Crystal	Space group	Method	n_a	Refractive index n_b (E ∥ b)	Refractive index for light polarized along the c axis
Sr2ZnSb2	Cmc21	r²SCAN and r²SCAN+rVV10	3.258	3.147	3.200